DFT results

Calculations on BaSrCeSnO6 [Pmmm] with PBEsol yield a unit-cell volume (Z = 1) of 153.6 Å³.
With r²SCAN, we obtain for Hf2As [#189] a conventional cell volume (9 atoms) of 171.4 Å³.
Calculations on Pt4Pd [C2/m] with PBEsol yield a cell volume (Z = 2) of 149.2 Å³.
With HSE06, we obtain for In2S3 [Cc] a unit cell volume (Z = 4) of 535.5 Å³ and a volume per atom of 26.77 Å³.